- La3Y13O24 (C2): r²SCAN Cv (T = 50 K) 108 J/(mol K), Cv (T = 100 K) 336 J/(mol K), Cv (T = 200 K) 668 J/(mol K), Cv (T = 298 K) 816 J/(mol K), Cv (T = 600 K) 948 J/(mol K), Cv (T = 1000 K) 980 J/(mol K)
- monoclinic Gd2Mo3O12 (C2/c, monoclinic): r²SCAN Cv (T = 50 K) 63 J/(mol K), Cv (T = 100 K) 150 J/(mol K), Cv (T = 200 K) 258 J/(mol K), Cv (T = 298 K) 316 J/(mol K), Cv (T = 600 K) 386 J/(mol K), Cv (T = 1000 K) 410 J/(mol K)
- AuCrSnSe3 (Cmcm): r²SCAN Cv (T = 50 K) 61.8 J/(mol K), Cv (T = 100 K) 108.6 J/(mol K), Cv (T = 200 K) 136.8 J/(mol K), Cv (T = 298 K) 143.4 J/(mol K), Cv (T = 600 K) 148.2 J/(mol K), Cv (T = 1000 K) 148.8 J/(mol K)
- Cu4CrSe4 (I-42m): r²SCAN Cv (T = 50 K) 80.1 J/(mol K), Cv (T = 100 K) 155.7 J/(mol K), Cv (T = 200 K) 202.5 J/(mol K), Cv (T = 298 K) 214.2 J/(mol K), Cv (T = 600 K) 221.4 J/(mol K), Cv (T = 1000 K) 223.2 J/(mol K)